DFT results

tetragonal SrGaAlTe4 (space group P4/nbm, No. 125)
functional: MS-PBEl
cell volume (14 atoms): 484.7 Å³

orthorhombic Li4FeN2 (space group Immm, No. 71)
functional: PBEsol
remark: doubtful: this method may have relaxed the cell to another structure than the given one
cell volume (14 atoms): 165.3 Å³
volume per atom: 11.81 Å³

cubic CoNi3Se4 (space group P-43m, No. 215)
functional: PBEsol
cell volume (Z = 1): 141.7 Å³
volume per atom: 17.71 Å³

K2CaZr(C2O4)4·8H2O (space group I-4)
functional: r2SCAN
cell volume: 1135 Å³
number of atoms in the cell: 104

Sr2MgSe3 (space group Pnma)
functional: r2SCAN+rVV10
cell volume (Z = 4): 657.4 Å³

orthorhombic CrAu5 (space group Pmmm, No. 47)
functional: PET-OMat-S (machine-learned potential)
cell volume: 104.8 Å³
number of formula units Z: 1
volume per atom: 17.47 Å³

hexagonal Ti2ReAl3 (space group P63/mmc, No. 194)
functional: r2SCAN
cell volume (Z = 2): 188.9 Å³

monoclinic SrZrSi2O7 (space group P21/c, No. 14)
functional: r2SCAN+rVV10
cell volume (Z = 4): 583.0 Å³

tetragonal Rh4Ni (space group I4/m, No. 87)
functional: PET-OMat-S (machine-learned potential)
cell volume: 134.6 Å³
number of atoms in the cell: 10

monoclinic NbOBr2 (space group C2, No. 5)
functional: HSE06+D3(BJ)
cell volume: 352.0 Å³
number of formula units Z: 4

RbH2AsO4 (space group Fdd2)
functional: r2SCAN
cell volume (Z = 8): 917.1 Å³

monoclinic Rb2HfF4Br2 (space group C2/m, No. 12)
functional: PBEsol
cell volume: 442.1 Å³
number of atoms in the cell: 18

hexagonal HfSn2 (space group P6/mmm, No. 191)
functional: r2SCAN+rVV10
cell volume: 68.49 Å³
number of atoms in the cell: 3
volume per atom: 22.83 Å³

Nb5N6 (space group P63/mcm)
functional: PET-OMAD-S (machine-learned potential)
cell volume (Z = 2): 240.2 Å³

cubic VFe3Se4 (space group P-43m, No. 215)
functional: PET-OMat-S (machine-learned potential)
cell volume: 172.4 Å³
number of formula units Z: 1

UCo2Sn (space group Fm-3m)
functional: r2SCAN
cell volume: 272.8 Å³
number of formula units Z: 4